Calculated properties

crystal & space group & method & remark & result \\
\hline
Ti4AuSnC2 & P-6m2 & r2SCAN & - & unit cell volume (8 atoms) 114.9 Å³ \\
HfZrCl8 & P2 & PBE+D3(BJ) & doubtful & unit cell volume 272.6 Å³; number of atoms in the cell 10 \\
Cr$_2$CoPd & P4/mmm & PET-OMat-S (machine-learned potential) & - & volume of the conventional unit cell (4 atoms) 48.61 Å³; volume per atom 12.15 Å³ \\
ε-Ti2N & P42/mnm & vdW-DF-cx & - & unit cell volume (Z = 2) 73.18 Å³ \\
MnFe3Co & Cmmm & PBEsol & - & unit cell volume (20 atoms) 216.9 Å³ \\
V$_3$Fe$_2$B$_{14}$ & R$\bar{3}$m & r2SCAN & - & unit cell volume (hexagonal axes, Z = 3) 424.7 Å³ \\
Cd2Hg2SeTe3 & R3m & Stillinger-Weber (force field) & - & unit cell volume (hexagonal axes) 776.2 Å³; number of formula units Z 3 \\
elpasolite Cs$_2$NaGdCl$_6$ & - & PBE+U & - & conventional cell volume 1319 Å³; number of atoms in the cell 40 \\
wurtzite AlSb & - & r2SCAN+rVV10 & - & cell volume (4 atoms) 116.7 Å³ \\
Hf$_3$TiRh$_4$Ge$_4$ & Pm & PBEsol & - & cell volume 189.4 Å³; number of formula units Z 1 \\
In$_4$Nb$_3$O$_6$ & P2$_1$/m & r2SCAN+rVV10 & - & unit cell volume (26 atoms) 385.8 Å³ \\
Sb$_2$Se & P$\bar{3}$m1 & r2SCAN+rVV10 & - & conventional cell volume (9 atoms) 261.1 Å³ \\
ScZr$_2$Ag$_3$Al$_3$ & Amm2 & HISS+SOC & - & volume of the unit cell 337.0 Å³; number of formula units Z 2; volume per atom 18.72 Å³ \\
Ba$_2$CaTcO$_6$ & I4/m & SCAN+rVV10 & - & conventional cell volume (Z = 2) 287.8 Å³; volume per atom 14.39 Å³ \\
Mg$_2$Ge$_3$O$_8$ & Pmn2$_1$ & HSE06 & - & unit cell volume (26 atoms) 266.2 Å³; volume per atom 10.24 Å³ \\
Cs$_2$TlCl$_5$ & I4mm & LAK & - & unit cell volume 580.2 Å³; number of formula units Z 2; volume per atom 36.26 Å³ \\
NaH$_2$I & P2$_1$/m & r2SCAN+D3(BJ) & - & unit-cell volume (8 atoms) 185.1 Å³; volume per atom 23.14 Å³ \\
rock-salt PbSe & Fm-3m & GFN1-xTB (tight binding) & - & unit cell volume (8 atoms) 207.9 Å³; volume per atom 25.98 Å³ \\
NaCu$_4$Cd$_7$ & P4/mbm & PBEsol & - & volume of the conventional unit cell 433.9 Å³; number of atoms in the cell 24 \\
CaRh$_2$Ga$_2$ & I4/mmm & r2SCAN & - & cell volume V 181.2 Å³; number of formula units Z 2; volume per atom 18.12 Å³ \\
LaNbO$_4$ & Pmc2$_1$ & SevenNet-l3i5 (machine-learned potential) & - & cell volume V 170.0 Å³; number of formula units Z 2 \\
hcp Ru & P63/mmc & PBEsol & - & conventional cell volume 26.60 Å³; number of atoms in the cell 2 \\
NaLiTa$_2$O$_6$ & R3 & MACE-MPA-0 (machine-learned potential) & - & unit-cell volume (hexagonal axes) 351.5 Å³; number of formula units Z 3; volume per atom 11.72 Å³ \\
MoPt & P4/nmm & HSE06 & - & volume of the conventional unit cell 60.61 Å³; number of atoms in the cell 4 \\
VTa & Cmmm & PBE & - & unit-cell volume (4 atoms) 64.29 Å³ \\
SnSi$_2$O$_6$ & C222 & LDA & - & cell volume (Z = 2) 280.2 Å³ \\
NaV2O4 & C2/m & r2SCAN+U & - & unit cell volume (Z = 4) 332.6 Å³ \\
Mg$_2$Mn$_2$SeTe$_3$ & P3m1 & WC & not the ground state & cell volume V (8 atoms) 190.9 Å³ \\
Nb4Pt & C2/m & MACE-MPA-0 (machine-learned potential) & - & volume of the unit cell 175.7 Å³; number of atoms in the cell 10 \\
LaSCl & Pnma & HSE06 & - & conventional cell volume 286.2 Å³; number of atoms in the cell 12; volume per atom 23.85 Å³ \\
Pd3In7 & Im-3m & r2SCAN & - & cell volume 861.4 Å³; number of atoms in the cell 40 \\
MgCd2ZnTe4 & I-4 & HSE06 & - & cell volume 533.9 Å³; number of formula units Z 2 \\